r²SCAN + SOC gives LuBiO4 [P2_1/c] (remark: The undoped crystal's own electrons and holes change the coefficient by 10 μV/K or more up to 10¹⁹ per cm³ at 900 K, and the second set's often at heavier doping and lower temperature too. Those values, of which some even have their sign reversed, hang on the gap, and on giving electrons and holes the same relaxation time. r2SCAN usually makes a gap too narrow. HSE06 gives these bands a gap of 2.15 eV; The holes are so heavy that they may hop rather than move in bands, which the calculation assumes) a conductivity-to-relaxation-time ratio (undoped, most conductive direction, 900 K) of 0.017 ×10¹⁸ per Ω m s, a σ/τ (no doping, second principal direction, T = 900 K) of 0.014 ×10¹⁸ per Ω m s and a smallest eigenvalue of the σ/τ tensor at zero doping and 900 K of 0.014 ×10¹⁸ per Ω m s. HSE06 + SOC gives ZnSiP [C2/m] a conductivity-to-relaxation-time ratio (undoped, most conductive direction, 300 K) of 0.0029 ×10¹⁸ per Ω m s, a conductivity-to-relaxation-time ratio (undoped, most conductive direction, 600 K) of 0.25 ×10¹⁸ per Ω m s, a conductivity-to-relaxation-time ratio (undoped, most conductive direction, 900 K) of 1.4 ×10¹⁸ per Ω m s, a σ/τ (no doping, second principal direction, T = 300 K) of 0.0014 ×10¹⁸ per Ω m s, a σ/τ (no doping, second principal direction, T = 600 K) of 0.12 ×10¹⁸ per Ω m s and a σ/τ (no doping, second principal direction, T = 900 K) of 0.67 ×10¹⁸ per Ω m s. r²SCAN + SOC predicts that alpha-elemental boron has an undoped electrical conductivity over relaxation time along the a axis at 900 K of 0.0010 ×10¹⁸ per Ω m s and an intrinsic electrical conductivity in the c direction divided by the relaxation time at 900 K of 0.00015 ×10¹⁸ per Ω m s. r²SCAN + SOC gives CaGeSe2 [Pm] (remark: The undoped crystal's own electrons and holes change the coefficient by 10 μV/K or more up to 10¹⁸ per cm³ at 900 K, and the second set's often at heavier doping and lower temperature too. Those values hang on the gap, and on giving electrons and holes the same relaxation time. r2SCAN usually makes a gap too narrow. HSE06 gives these bands a gap of 1.05 eV) an intrinsic σ/τ at 600 K of 0.00082 ×10¹⁸ per Ω m s and an intrinsic σ/τ at 900 K of 0.028 ×10¹⁸ per Ω m s. r²SCAN + SOC predicts that Bi2Ge2Te5 [R3m] (remark: The undoped crystal's own electrons and holes change the coefficient by 10 μV/K or more up to 10¹⁹ per cm³ at 300 K, up to 10²⁰ at 600 K and up to 10²⁰ at 900 K, and the second set's often at heavier doping and lower temperature too. Those values, of which some even have their sign reversed, hang on the overlap, and on giving electrons and holes the same relaxation time. r2SCAN can close a real gap. HSE06 gives these bands no gap) has an intrinsic σ/τ at 300 K of 4.8 ×10¹⁸ per Ω m s, an intrinsic σ/τ at 600 K of 8.0 ×10¹⁸ per Ω m s and an intrinsic σ/τ at 900 K of 11 ×10¹⁸ per Ω m s. r²SCAN + SOC predicts that Cs2PdSb2 [Cmcm] (remark: The undoped crystal's own electrons and holes change the coefficient by 10 μV/K or more up to 10¹⁹ per cm³ at 900 K, and the second set's often at heavier doping and lower temperature too. Those values, of which some even have their sign reversed, hang on the gap, and on giving electrons and holes the same relaxation time. HSE06 gives these bands a gap of 1.23 eV) has an intrinsic σ/τ at 600 K of 0.0017 ×10¹⁸ per Ω m s and an intrinsic σ/τ at 900 K of 0.060 ×10¹⁸ per Ω m s. r²SCAN + SOC predicts that AgPS [Pnma] (remark: The undoped crystal's own electrons and holes change the coefficient by 10 μV/K or more up to 10¹⁹ per cm³ at 600 K and up to 10²⁰ at 900 K, and the second set's often at heavier doping and lower temperature too. Those values, of which some even have their sign reversed, hang on the gap, and on giving electrons and holes the same relaxation time. r2SCAN usually makes a gap too narrow. HSE06 gives these bands a gap of 0.89 eV) has an intrinsic σ/τ at 300 K of 0.0044 ×10¹⁸ per Ω m s, an intrinsic σ/τ at 600 K of 0.34 ×10¹⁸ per Ω m s and an intrinsic σ/τ at 900 K of 1.8 ×10¹⁸ per Ω m s. HSE06 + SOC gives Rb5InPb8 [R-3m] an intrinsic σ/τ at 300 K of 0.00036 ×10¹⁸ per Ω m s, an intrinsic σ/τ at 600 K of 0.13 ×10¹⁸ per Ω m s and an intrinsic σ/τ at 900 K of 1.1 ×10¹⁸ per Ω m s. HSE06 + SOC predicts that CaYAgSe3 [P2_1/m] has a conductivity-to-relaxation-time ratio (undoped, most conductive direction, 900 K) of 0.00096 ×10¹⁸ per Ω m s, a σ/τ (no doping, second principal direction, T = 900 K) of 0.00059 ×10¹⁸ per Ω m s and a smallest eigenvalue of the σ/τ tensor at zero doping and 900 K of 7.6e-05 ×10¹⁸ per Ω m s. HSE06 + SOC predicts that SrBiCuSe3 [P2_1/m] has an intrinsic σ/τ at 600 K of 0.0017 ×10¹⁸ per Ω m s and an intrinsic σ/τ at 900 K of 0.047 ×10¹⁸ per Ω m s. HSE06 + SOC gives PbBi4Te7 [P-3m1] an intrinsic σ/τ at 300 K of 0.29 ×10¹⁸ per Ω m s, an intrinsic σ/τ at 600 K of 2.0 ×10¹⁸ per Ω m s and an intrinsic σ/τ at 900 K of 4.3 ×10¹⁸ per Ω m s. r²SCAN + SOC gives Cu3Ta7O19 [P6_3/m] (remark: The undoped crystal's own electrons and holes change the coefficient by 10 μV/K or more up to 10¹⁸ per cm³ at 900 K, and the second set's often at heavier doping and lower temperature too. Those values hang on the gap, and on giving electrons and holes the same relaxation time. r2SCAN usually makes a gap too narrow. In the DFT code and without spin-orbit coupling, HSE06 gives these bands a gap of 2.45 eV) an undoped electrical conductivity over relaxation time along the a axis at 900 K of 0.0024 ×10¹⁸ per Ω m s. HSE06 + SOC predicts that BiSiSe3 [R-3] has an undoped electrical conductivity over relaxation time along the a axis at 600 K of 0.0027 ×10¹⁸ per Ω m s, an undoped electrical conductivity over relaxation time along the a axis at 900 K of 0.052 ×10¹⁸ per Ω m s, an intrinsic electrical conductivity in the c direction divided by the relaxation time at 600 K of 0.0018 ×10¹⁸ per Ω m s and an intrinsic electrical conductivity in the c direction divided by the relaxation time at 900 K of 0.033 ×10¹⁸ per Ω m s. HSE06 + SOC gives AgCd2AlO4 [I-42m] an undoped electrical conductivity over relaxation time along the a axis at 900 K of 0.0037 ×10¹⁸ per Ω m s and an intrinsic electrical conductivity in the c direction divided by the relaxation time at 900 K of 0.0032 ×10¹⁸ per Ω m s. HSE06 + SOC predicts that AuP [Imma] has an undoped electrical conductivity over relaxation time along the a axis at 900 K of 0.018 ×10¹⁸ per Ω m s, an intrinsic σ/τ along b at 900 K of 0.012 ×10¹⁸ per Ω m s and an intrinsic electrical conductivity in the c direction divided by the relaxation time at 900 K of 0.0057 ×10¹⁸ per Ω m s. r²SCAN + SOC predicts that PtSnS4 [P2/m] (remark: The undoped crystal's own electrons and holes change the coefficient by 10 μV/K or more up to 10¹⁸ per cm³ at 900 K, and the second set's often at heavier doping and lower temperature too. Those values hang on the gap, and on giving electrons and holes the same relaxation time. r2SCAN usually makes a gap too narrow. HSE06 gives these bands a gap of 1.82 eV) has a conductivity-to-relaxation-time ratio (undoped, most conductive direction, 600 K) of 7.6e-05 ×10¹⁸ per Ω m s, a conductivity-to-relaxation-time ratio (undoped, most conductive direction, 900 K) of 0.0078 ×10¹⁸ per Ω m s, a σ/τ (no doping, second principal direction, T = 600 K) of 4.5e-05 ×10¹⁸ per Ω m s, a σ/τ (no doping, second principal direction, T = 900 K) of 0.0059 ×10¹⁸ per Ω m s, a smallest eigenvalue of the σ/τ tensor at zero doping and 600 K of 4.5e-05 ×10¹⁸ per Ω m s and a smallest eigenvalue of the σ/τ tensor at zero doping and 900 K of 0.0048 ×10¹⁸ per Ω m s. HSE06 + SOC gives germanium(II) sulfide [P4/nmm] an intrinsic σ/τ at 600 K of 0.00024 ×10¹⁸ per Ω m s and an intrinsic σ/τ at 900 K of 0.021 ×10¹⁸ per Ω m s. HSE06 + SOC predicts that AgAsS [Pnma] has an intrinsic σ/τ at 300 K of 1.9e-05 ×10¹⁸ per Ω m s, an intrinsic σ/τ at 600 K of 0.018 ×10¹⁸ per Ω m s and an intrinsic σ/τ at 900 K of 0.23 ×10¹⁸ per Ω m s. HSE06 + SOC predicts that Ba3Sb2O [Pbam] has an undoped electrical conductivity over relaxation time along the a axis at 600 K of 0.00087 ×10¹⁸ per Ω m s, an undoped electrical conductivity over relaxation time along the a axis at 900 K of 0.029 ×10¹⁸ per Ω m s, an intrinsic σ/τ along b at 600 K of 0.0020 ×10¹⁸ per Ω m s, an intrinsic σ/τ along b at 900 K of 0.055 ×10¹⁸ per Ω m s, an intrinsic electrical conductivity in the c direction divided by the relaxation time at 600 K of 0.0018 ×10¹⁸ per Ω m s and an intrinsic electrical conductivity in the c direction divided by the relaxation time at 900 K of 0.056 ×10¹⁸ per Ω m s. HSE06 + SOC gives AuAsTe [Pca21] an undoped electrical conductivity over relaxation time along the a axis at 600 K of 0.0077 ×10¹⁸ per Ω m s, an undoped electrical conductivity over relaxation time along the a axis at 900 K of 0.15 ×10¹⁸ per Ω m s, an intrinsic σ/τ along b at 600 K of 0.0079 ×10¹⁸ per Ω m s, an intrinsic σ/τ along b at 900 K of 0.15 ×10¹⁸ per Ω m s, an intrinsic electrical conductivity in the c direction divided by the relaxation time at 600 K of 0.0094 ×10¹⁸ per Ω m s and an intrinsic electrical conductivity in the c direction divided by the relaxation time at 900 K of 0.18 ×10¹⁸ per Ω m s. r²SCAN + SOC predicts that Sr3AlAs3 [Cmce] (remark: The undoped crystal's own electrons and holes change the coefficient by 10 μV/K or more up to 10¹⁸ per cm³ at 900 K, and the second set's often at heavier doping and lower temperature too. Those values hang on the gap, and on giving electrons and holes the same relaxation time. r2SCAN usually makes a gap too narrow. HSE06 gives these bands a gap of 1.52 eV) has an intrinsic σ/τ at 600 K of 2.3e-05 ×10¹⁸ per Ω m s and an intrinsic σ/τ at 900 K of 0.0026 ×10¹⁸ per Ω m s. HSE06 + SOC gives Ca6Sn2NF [Fm-3m] an intrinsic σ/τ at 300 K of 8.6e-05 ×10¹⁸ per Ω m s, an intrinsic σ/τ at 600 K of 0.032 ×10¹⁸ per Ω m s and an intrinsic σ/τ at 900 K of 0.30 ×10¹⁸ per Ω m s. r²SCAN + SOC predicts that Ag5ScF8 [C2] (remark: The undoped crystal's own electrons and holes change the coefficient by 10 μV/K or more up to 10¹⁹ per cm³ at 900 K, and the second set's often at heavier doping and lower temperature too. Those values, of which some even have their sign reversed, hang on the gap, and on giving electrons and holes the same relaxation time. r2SCAN usually makes a gap too narrow. HSE06 gives these bands a gap of 2.71 eV; The holes are so heavy that they may hop rather than move in bands, which the calculation assumes) has a conductivity-to-relaxation-time ratio (undoped, most conductive direction, 900 K) of 0.0080 ×10¹⁸ per Ω m s, a σ/τ (no doping, second principal direction, T = 900 K) of 0.0072 ×10¹⁸ per Ω m s and a smallest eigenvalue of the σ/τ tensor at zero doping and 900 K of 0.0061 ×10¹⁸ per Ω m s. r²SCAN + SOC predicts that Ba3Hf2Se7 [I4/mmm] (remark: The undoped crystal's own electrons and holes change the coefficient by 10 μV/K or more up to 10¹⁸ per cm³ at 600 K and up to 10¹⁹ at 900 K, and the second set's often at heavier doping and lower temperature too. Those values, of which some even have their sign reversed, hang on the gap, and on giving electrons and holes the same relaxation time. r2SCAN usually makes a gap too narrow. HSE06 gives these bands a gap of 0.94 eV) has an intrinsic σ/τ at 300 K of 2.3e-05 ×10¹⁸ per Ω m s, an intrinsic σ/τ at 600 K of 0.024 ×10¹⁸ per Ω m s and an intrinsic σ/τ at 900 K of 0.32 ×10¹⁸ per Ω m s. r²SCAN + SOC gives CdGeAsP [Cc] (remark: The undoped crystal's own electrons and holes change the coefficient by 10 μV/K or more up to 10¹⁸ per cm³ at 900 K, and the second set's often at heavier doping and lower temperature too. Those values hang on the gap, and on giving electrons and holes the same relaxation time. r2SCAN usually makes a gap too narrow. HSE06 gives these bands a gap of 1.06 eV) an intrinsic σ/τ at 600 K of 0.0048 ×10¹⁸ per Ω m s and an intrinsic σ/τ at 900 K of 0.076 ×10¹⁸ per Ω m s.